We ran r2SCAN + spin-orbit coupling on Fr2PdTe2 (Immm) and found that its spin-orbit-induced spin splitting in the valence band is 0.00 meV, its spin-splitting coefficient αVB is 0.00 eV Å, its spin-orbit-induced spin splitting in the conduction band is 0.00 meV and its CB spin-splitting coefficient α is 0.00 eV Å.